crystal  symmetry  system  functional  remark  result
orthorhombic Be₄HgSe₄Te  Imm2  -  PET-OMAD-S (machine-learned potential)  -  bulk modulus 67 GPa
triclinic NbTi₃Hf  P1̄  -  r2SCAN meta-GGA  -  states at Fermi level with spin-orbit coupling 1.16 per eV per atom; cohesive energy with spin-orbit coupling 5.20 eV/atom
LiBeSb  P63mc  (11-20) surface, ending in LiBeSb over LiBeSb  r2SCAN meta-GGA  -  empty surface states below conduction bottom 0.54 eV; tensile surface stress averaged over directions 0.4 N/m
BeSnAsP  Cc  -  Boltzmann equation in r2SCAN  -  share of the lattice thermal conductivity that is tunnelling between modes at 300 K by the Boltzmann equation in r2SCAN 0.11 %; ratio of the best direction's lattice thermal conductivity to the worst's at 300 K by the Boltzmann equation in r2SCAN 1.11; lattice thermal conductivity in its worst direction at 300 K by the Boltzmann equation in r2SCAN 26.40 W/(m K); mean width of the phonons, as a share of their frequency, at 300 K by the Boltzmann equation in r2SCAN 0.40 %; mean lattice thermal conductivity in r2SCAN at 300 K 27.98 W/(m K)
hexagonal Zn₅Y  P6₃/mmc  -  r2SCAN meta-GGA  -  electrons per atom (filled shells, Y 4d) 2.9; band centre from the Fermi level (filled shells, Y 4d) -2.10 eV; electrons per atom (filled shells, Zn 3d) 10; band centre from the Fermi level (filled shells, Zn 3d) -7.66 eV
orthorhombic Au₂Cs₃I  Immm  -  HSE06 hybrid DFT  -  lowest optical phonon at the zone centre (negative if imaginary) 26.08 cm⁻¹
rhombohedral Bi₃SrBa₃LiO₁₂  R3̄m  -  HSE06 hybrid DFT  doubtful  hole mass (harmonic mean over directions) 1.458 m_e
cubic SnZr₃O₄F₆  Fm3̄m  -  r2SCAN meta-GGA  -  energy above hull 0.0 meV/atom; cohesive energy 6.23 eV/atom; density 5.82 g/cm³; formation energy with spin-orbit coupling -3.583 eV/atom
Ba2Pb  P63/mmc  (10-11) surface  r2SCAN meta-GGA  -  surface energy 0.48 J/m2
scheelite-type CsRuO4  I41/a  -  r2SCAN meta-GGA  -  mean spins with what they induce (Ru) 1 μB
MnPtZn2  I4/mmm  -  r2SCAN meta-GGA  -  permittivity at 633 nm (ε1) 5.3; permittivity at 633 nm (ε2) 27
trigonal Pt₂TiSi₆  P3̄m1  -  PBEsol+DMFT  -  largest lasting moment of a d shell in the paramagnet 0.165 μB; largest instantaneous moment of a d shell 1.665 μB; mass enhancement of the quasiparticles 1.083
NbRu3Co2Al4  P4mm  neutral Al vacancy (site 3 of 4), 40-atom cell  r2SCAN meta-GGA  -  mean outward shift of the defect site's first shell of neighbours -0.052 Å; largest shift of a host atom 0.124 Å
triclinic C₂₈H₂₈Br₂N₂O₁₂  P1̄  -  r2SCAN with spin–orbit coupling  -  valence spin splitting 0.00 meV; valence spin splitting coefficient α 0.00 eV Å; conduction spin splitting 0.00 meV; conduction spin splitting coefficient α 0.00 eV Å
Pt3CuAg2  R-3m  -  r2SCAN meta-GGA  -  volume 15.2 Å³/atom
triclinic Ga₃ZnON₃  P1  Ga_Zn, 1a site at x = 0.49, y = 0.5, z = 0.5, in equilibrium with the competing phases the host would decompose into  r2SCAN with HSE06 band edges  -  formation energy with Fermi level in mid gap -0.86 eV
triclinic CoH₁₀P₄O₁₆  P1̄  -  r2SCAN+U+rVV10  -  magnetic moment 0.10 μB/atom
Se₄₀Sb₃₉Ge₂₁ glass  -  -  r2SCAN with HSE06's shift  a learned potential made the glass; this method failed a lab check: Tauc gap, between like materials  calculated Tauc gap 0.692 eV
ZnO-SnO₂-Al₂O₃-Ga₂O₃ glass (34.4 mol% SnO₂, 14 mol% Al₂O₃ and 13.4 mol% Ga₂O₃, balance ZnO)  -  -  r2SCAN+rVV10  a learned potential made the glass  density 5.429 g/cm³; Young's modulus 119.400 GPa; mean coordination of the cations 4.914; mean bond length 1.964 Å; formation energy -2.087 eV/atom
cubic ordered CoGa₀.₅Al₀.₅  Fm3̄m  (111) face, half a plane of Al termination above Co  r2SCAN meta-GGA  -  work function 4.32 eV
ScHf4Tl5  P4/mmm  -  DFT (PBEsol)  doubtful  density of states within about 0.2 eV of the Fermi level 0.751 states/eV per atom
tetragonal Ag₅Te₃  I4/mcm  -  r2SCAN+rVV10  -  states at the Fermi level 0.15 per eV per atom
tetragonal Cu₂BiLaO₂Se₂  P4mm  V_Se, 1a site, fractional coordinates 0, 0, 0.48, growth limit where the defect forms most readily  r2SCAN with HSE06 band edges  further charges may be stable  formation energy with Fermi level at valence band top (charge +2) 0.65 eV; formation energy with Fermi level at valence band top (charge 0) 1.98 eV
cubic TbCs₃F₆  Fm3̄m  -  HSE06 hybrid DFT  -  magnetic moment 0.60 μB/atom
monoclinic GaScAg₄B₂S₈  C2  -  SCAN+rVV10  -  electron effective mass 0.25 m_e
orthorhombic Ga₅Ni₂Mg  Immm  -  r2SCAN meta-GGA  -  plasma frequency 5.52 eV; rms Fermi velocity 7.38 ×10⁵ m/s; resistivity times mean free path 12.5 ×10⁻¹⁶ Ω m²; lowest plasma frequency 5.20 eV; highest plasma frequency 6.01 eV; resistivity times mean free path along best axis 10.5 ×10⁻¹⁶ Ω m²
Sc₂Pt deposited on ZnTe(001)  -  -  r2SCAN with HSE06 band edges  this method failed its lab check  electron barrier 0.57 eV; hole barrier 1.39 eV
tetragonal IrZr₁₀Sb₅  I422  -  r2SCAN meta-GGA  -  mean Bader charge (Zr) 1.06 e; mean Bader charge (Ir) -2.41 e; mean Bader charge (Sb) -1.64 e
trigonal Os₂AcTl₃O₉  P3̄m1  -  r2SCAN meta-GGA  -  states at the Fermi level per eV per atom of its element (Tl 6s) 0.042; states at the Fermi level per eV per atom of its element (Tl 6p) 0.096; states at the Fermi level per eV per atom of its element (Ac 6d) 0.084; states at the Fermi level per eV per atom of its element (Ac 5f) 0.069; states at the Fermi level per eV per atom of its element (Os 5d) 1.49; states at the Fermi level per eV per atom of its element (O 2p) 0.29
monoclinic UK₃Rb₂S₆  C2/m  -  r2SCAN+rVV10  -  resistivity times mean free path along worst axis 231 ×10⁻¹⁶ Ω m²; spin polarisation of current -100 %
Au3InBi  P3m1  +3% biaxial strain in the (0001) plane, other dimensions held  DFT (PBEsol)  doubtful  energy relative to the unstrained cell 22.71 meV/atom
orthorhombic CoK₂Se₂  Ibam  -  r2SCAN+rVV10  -  largest spin moment within a sphere 2.28 μB